Computed values

Calculations on Pm-3m RbAu(110)/Cmc21 BaMgF4(010) with r2SCAN+rVV10 yield a work of separation of 0.65 J/m^2, a d_min (film–substrate) of 2.68 angstrom and an interface dipole of -0.68 eV.

With r2SCAN meta-GGA, we obtain for MgZrGa2 (P4/mmm) an absorptive part of the interband relative permittivity at 3 eV of 19 and an absorptive part of the interband relative permittivity at 5 eV of 11.

With r2SCAN meta-GGA, we obtain for trigonal Sn2ZrO6(10-11) (P-31m) a valence band maximum below the vacuum level of 7.23 eV.

With r2SCAN+rVV10 shifted to the HSE06 gap, we obtain for triclinic Te2I2Br2 (P1) a principal refractive index at 589 nm (axis inclined 30° to c) of 3.36, a principal refractive index at 589 nm (29° from b) of 3.75 and a 589 nm refractive index along an indicatrix axis inclined at 59° to a of 5.59.

Calculations on rhombohedral NbTiBaKO6 (R3m) with r2SCAN meta-GGA yield a maximum thickness-extensional electromechanical coupling k_t² of 51.2 %, a maximum longitudinal piezoelectric constant e33 of 7.07 C/m2, a max. clamped-film piezoelectric constant e31,f of 15.30 C/m2, a g33,max of 118.2 mV m/N, a highest thin-film figure of merit for energy harvesting (e31,f²/ε) of 139.3 GPa and a dh of 24.7 pC/N.

With PET-MAD-S 1.6 (machine-learned potential), we obtain for WTaRu6 (P-6m2) a modulus of rigidity (Hill average) of 97.48 GPa, a Young's modulus E in the Hill approximation of 258.6 GPa, an elastic stiffness coefficient c11 of 362.1 GPa, an elastic stiffness coefficient c12 of 202.4 GPa, an elastic stiffness coefficient c13 of 158.8 GPa and an elastic stiffness coefficient c33 of 481.5 GPa.

Calculations on hexagonal Ru3Ir3Nb2 (P-6m2) (periodic 1/1 multilayer) with MACE-MPA-0 (machine-learned potential) yield a volume per atom of 15.0 Å^3/atom.

Calculations on B2NP (P-4m2) with r2SCAN meta-GGA yield a volume per atom of 8.6 Å^3/atom.